Computed values

HSE06+BSE run on C6H7ClO3 (#1) finished: binding energy of the lowest direct exciton = 2.297 eV, energy of the lowest bright exciton = 5.636 eV, refractive index at 589 nm with excitons = 1.693
r²SCAN+rVV10 with HSE06 band edges run on WTeSe/PtSTe van der Waals heterostructure finished: electron barrier from the lower sheet into the upper = -0.108 eV
DFT (r2SCAN) run on BaY2PdO5 (#127), absolute temperature 300 K finished: lattice thermal conductivity (a) = 2.9 W/(m K), lattice thermal conductivity (b) = 2.9 W/(m K), lattice thermal conductivity (c) = 3.9 W/(m K)
DFT-PBEsol run on Sc4Rh7Ge6 (#229) finished: density of states within about 0.4 eV of the Fermi level = 0.440 states/eV per atom
DFT (r2SCAN) run on YNiPb (#62) finished: highest phonon frequency = 191 cm-1, mean phonon frequency = 120 cm-1, Debye temperature of the mean phonon frequency = 229 K, widest phonon gap = 0 cm-1, zero point energy = 22.2 meV/atom, isochoric specific heat at 298 K = 0.204 J/(g K)
DFT (r2SCAN) run on Ni6GaAs (#123) finished: spin polarisation of the current, negative for the minority spin = 8 %, lowest plasma frequency of any direction = 1.96 eV, highest plasma frequency of any direction = 2.22 eV, resistivity times mean free path = 22.5 10⁻¹⁶ Ω m², resistivity times mean free path, along the best axis = 21.0 10⁻¹⁶ Ω m², resistivity times mean free path, along the worst axis = 26.1 10⁻¹⁶ Ω m²
r²SCAN+rVV10 shifted to the HSE06 gap run on C17H40N8O10 (#5) finished: refractive index at long wavelengths = 1.58, electronic permittivity = 2.51, refractive index at 589 nm = 1.60, birefringence at long wavelengths = 0.078, birefringence at 589 nm = 0.082, Abbe number = 59
hybrid DFT (HSE06) run on PtCo4Pd (#10) finished: volume = 14 Å³/atom
r²SCAN+rVV10 with HSE06 band edges run on PtP2(100) (Pa-3) on Cu3NbS4(100) (P-43m) finished: conduction offset (film less substrate) = -0.40 eV
PBE0 run on hafnon (HfSiO4), N-N pair (N_O–N_O) finished: transition level above valence band (+2/+1) = 2.58 eV, transition level above valence band (+1/0) = 2.92 eV, transition level above valence band (0/-2) = 3.84 eV
Boltzmann equation in r²SCAN run on K10Zn4Ge4Se3S14 (#44) finished: mean width of the phonons, as a share of their frequency, at 300 K by the Boltzmann equation in r2SCAN = 8.34 %
r²SCAN, for its lowest face run on HfZrC (#12) finished: surface energy = 1.72 J/m², work function = 4.50 eV
DFT (r2SCAN) run on Ca2Ag2Zn (#127) finished: permittivity at 633 nm (ε1) = -14, permittivity at 633 nm (ε2) = 7.5
r²SCAN+D3(BJ)-ATM run on Sr2MgBi2(1 1 0) slab (#36), 9.4 Å thick film finished: surface ionization energy = 3.1 eV
PET-MAD-S 1.6 (machine-learned potential) run on Na2PtF6 (#225) finished: formation energy = -2.2 eV/atom
DFT-PBEsol run on HfCuZn4 (#191) finished: density of states within about 0.2 eV of the Fermi level = 0.390 states/eV per atom, shear modulus (Hill average) = 36.56 GPa, Young's modulus (Hill average) = 99.55 GPa, elastic constant C11 = 215.4 GPa, elastic constant C12 = 80.46 GPa, elastic constant C13 = 73.94 GPa
r²SCAN+rVV10 run on Cu2HgSiS4(110) (Pmn2_1)/PtO2(110) (Pnnm) junction finished: work of separation = 1.17 J/m², shortest distance across = 1.95 Å, interface dipole = -2.33 eV
DFT-PBEsol run on NaLi2BiCl6 (#146) finished: electron effective mass = 1.00 m_e
DFT (r2SCAN) run on Pt2Cu3Au3 (#71) (remark: metallic, and in good metals electrons carry most of the heat) finished: bulk over shear modulus = 4.44, longitudinal sound speed = 3.76 km/s, transverse sound speed = 1.57 km/s, mean sound speed = 1.77 km/s, Debye temperature = 215 K, minimum lattice thermal conductivity = 0.64 W/(m K)
r²SCAN+rVV10 with HSE06 band edges run on YZn(110) (Pm-3m) on top of MgO(100) (Fm-3m) (remark: this method failed a lab check: a barrier's change between two metals on one substrate) finished: hole barrier = 4.82 eV
DFT (r2SCAN) run on ScCoP (P-62m) finished: volume = 14 Å³/atom
DFT (r2SCAN) run on Y2CoIrSi4 (#38) finished: shear modulus = 56.4 GPa, Young's modulus = 149 GPa, Poisson ratio = 0.32, density = 6.62 g/cm³, hydrostatic bulk modulus = 134 GPa, universal anisotropy index = 0.17
r²SCAN+rVV10 run on La6P3OS2 (#12) finished: colour CIELAB (L*) = 54, colour CIELAB (a*) = -9, colour CIELAB (b*) = -9, colour CIELAB (C*) = 13
PBEsol+DMFT run on Cr2OTeCl2 (#59), under an applied pressure of 1 GPa finished: largest lasting moment of a d shell in the paramagnet = 4.019 μB, largest instantaneous moment of a d shell = 4.119 μB